Simulation summary

## WTiSe₃Te in P3m1, No. 156
r2SCAN+rVV10 results
electronic DOS in a window of about ±0.4 eV centered on the Fermi energy: 0.355 states/eV per atom

## Sr2CoGe2O7 in P-421m
r2SCAN+U and HSE06 results
remark: signs depend on the cell's orientation
piezoelectric constant e14: 0.13 C m⁻²
piezoelectric constant e36: -0.04 C m⁻²

## RuAsSe in P2₁/c, No. 14, (001) surface, 11.3 Å slab
LDA results
remark: doubtful: it includes the strain energy of another functional's geometry
E_surf: 1.2 J/m2

## BaGa₂O₄ in C2, No. 5
r²SCAN results
polycrystalline shear wave velocity: 2.592 km s⁻¹
Debye characteristic temperature from elastic data: 343.6 K

## TaMnFe in Imma, No. 74
r²SCAN results
D(E_F): 0.51 per eV per atom

## Co(0001)/In₂O₃(110) (bixbyite structure) interface
r2SCAN+rVV10 results
interfacial separation: 1.53 Å

## Ti₂CuAl₃ in P3m1, No. 156
PET-OMat-S (machine-learned potential) results
cell volume per atom: 16 Å3/atom

## K₂ThSeS₂ in C2/m, No. 12, V(K) center, site at 0 0 0, multiplicity 2, Wyckoff letter a
r2SCAN+rVV10 with HSE06 band edges results
remark: further charges may be stable
unpaired-spin count for q = +1: 0.00
unpaired-spin count for q = 0: 1
unpaired-spin count for q = -1: 0.00

## Lu₂Cu₂S₅ in P4₂/m, No. 84, constrained to the La₂Cu₂S₅ lattice
GGA-PBEsol results
electronic DOS in a window of about ±0.4 eV centered on the Fermi energy: 0.320 states/eV per atom

## Sr₂YVO₆ in C2/m, No. 12
r²SCAN results
electron effective mass m_n* (density of states): 2.0 m₀
effective density of states at the conduction band edge at 300 K: 7.2e+19 per cm³
energy separation to the next conduction band: 0.41 eV
hole effective mass: 2.8 m₀
density of states effective mass of holes: 5.8 m₀
hole effective density of states (Nv) at 300 K: 3.5e+20 per cm³

## ZrV2S3Se3 in P3m1
r2SCAN+D3(BJ) results
lowest q = 0 optical phonon frequency ν_opt (minus sign if imaginary): -133.6 1/cm

## TaMo₂ in P4/nmm, No. 129
LDA results
electronic DOS in a window of about ±0.2 eV centered on the Fermi energy: 0.456 states/eV per atom

## Y₂ZrScP₂ in Immm, No. 71
MACE-MPA-0 (machine-learned potential) results
cell volume per atom: 21 Å3/atom

## C2/m NbTe2(20-1) on Fm-3m KCl(110)
r2SCAN+rVV10 with HSE06 band edges results
remark: this method failed a lab check: a barrier's change between two metals on one substrate
Schottky barrier height for electrons: 4.24 eV
Schottky barrier height for holes: 2.36 eV

## Sr₅Ir₆O₁₈ in Im-3, No. 204
r²SCAN results
absorptive part of the interband relative permittivity at 3 eV: 5.3
absorptive part of the interband relative permittivity at 5 eV: 4.0

## KY₃F₁₀ in Fm-3m, No. 225, hole self-trapping
r²SCAN results
self-trapping energy E_ST: 1.94 eV
level position above the VBM: 4.59 eV
lattice deformation energy: 2.65 eV